Task: estimate the r2SCAN+rVV10 result for Bi1 Cs1 Hg1 Se3 [Cmcm, #63].
Answer: net moment 0.00 μB per formula unit

Q: What does r2SCAN+U+rVV10 give for Br8 Fe2 V1 [C2/m, #12]?
A: The magnetic moment per formula unit is 0.00 μB.

Q: What does HSEsol give for Er2 In1 O1 Sc1 [P4/mmm, #123] (remark: another spin order may be lower)?
A: The net magnetic moment per formula unit is 6.15 μB.

Task: estimate the r2SCAN result for O2 Sn3 Sr7 [Cmmm, #65].
Answer: total magnetic moment per formula unit 0.00 μB

Q: What does r2SCAN+rVV10 give for In2 Rb2 Tl1 [I4/mmm, #139]?
A: The magnetic moment is 0.00 μB per formula unit.

Task: estimate the r2SCAN+rVV10 result for Sr4GeP4 [P-43n].
Answer: total spin moment 0.00 μB/formula unit

Task: estimate the r2SCAN result for Al1 Mn1 Y1 [Pnma, #62].
Answer: net moment 0.00 μB per formula unit

Q: What does r2SCAN give for Mn1 N1 [P6_3/mmc, #194]?
A: The total spin moment is 0.00 μB per formula unit.

Task: estimate the r2SCAN result for Ba5Pd2Sn [I4/mcm].
Answer: net moment 0.41 μB per formula unit

Q: What does r2SCAN give for Li2 Ni1 S5 Sc2 [R-3m, #166] (remark: the magnetic order is undecided)?
A: The magnetic moment is 1.47 μB per formula unit.

Q: What does r2SCAN give for MgMnNi2Si2 [P21/m]?
A: The net moment is 0.00 μB per formula unit.

Q: What does r2SCAN+rVV10 give for O5 P2 [P2_1/m, #11]?
A: The net magnetic moment is 0.00 μB/formula unit.

Task: estimate the PBEsol result for Cd3 Co1 Mg2 [R-3m, #166] (remark: another spin order may be lower).
Answer: net moment per formula unit 0.73 μB

Task: estimate the r2SCANh result for BaCdO2 [Pnma].
Answer: net moment per formula unit 0.00 μB

Task: estimate the rev-vdW-DF2 result for Br1 Ge2 I1 Si2 [P3m1, #156].
Answer: net magnetic moment 0.00 μB/formula unit

Task: estimate the r2SCAN+U result for LuFe2O4 [R-3m].
Answer: net moment per formula unit 0.00 μB

Task: estimate the LDA result for YPdPt2 [P4/mmm].
Answer: net moment per formula unit 0.00 μB

Q: What does r2SCAN give for Hf6Fe5Co [Immm] (remark: other calculations of this phase find no net moment)?
A: The total magnetic moment per formula unit is 1.70 μB.

Q: What does PBEsol give for Co5 Cu2 [C2/m, #12] (remark: another spin order may be lower)?
A: The magnetic moment is 7.98 μB per formula unit.

Q: What does LDA give for Fe3 Ge2 Mn3 [P-6m2, #187]?
A: The magnetic moment is 9.40 μB per formula unit.

Task: estimate the r2SCAN result for Al1 O8 Rh1 V2 [Cm, #8].
Answer: magnetic moment per formula unit 0.00 μB

Task: estimate the r2SCAN+rVV10 result for Ta8CoTe [Cmcm].
Answer: magnetic moment per formula unit 0.00 μB

Q: What does r2SCAN give for Zr2AuIn2 [Pbam]?
A: The total magnetic moment is 0.00 μB per formula unit.

Task: estimate the r2SCAN+rVV10 result for Ge1 Mn6 V5 [Cmmm, #65] (remark: doubtful).
Answer: net moment 5.11 μB per formula unit

Task: estimate the LDA result for Fe3PtPdNi7 [Pmmm] (remark: another spin order may be lower).
Answer: total spin moment 13.59 μB/formula unit

Task: estimate the r2SCAN result for Li1 Mg3 O5 Sc1 [R3m, #160].
Answer: magnetic moment 0.00 μB per formula unit

Q: What does PW91 give for Ni1 Pd1 [R-3m, #166]?
A: The total spin moment per formula unit is 1.08 μB.

Task: estimate the r2SCANh result for N3 Ta1 Ti1 [R3c, #161].
Answer: magnetic moment per formula unit 0.00 μB

Task: estimate the LDA result for Mo1 S1 Se3 V1 [P3m1, #156].
Answer: magnetic moment 0.17 μB per formula unit

Q: What does r2SCAN+rVV10 give for K2AgBSe4 [P-1]?
A: The total spin moment per formula unit is 0.00 μB.

Q: What does r2SCAN give for Ce2 Co1 O6 Zr1 [Fm-3m, #225] (remark: another spin order may be lower)?
A: The net magnetic moment is 5.33 μB/formula unit.

Task: estimate the r2SCAN result for Ba3In2Ga2 [Immm].
Answer: net moment 0.00 μB/formula unit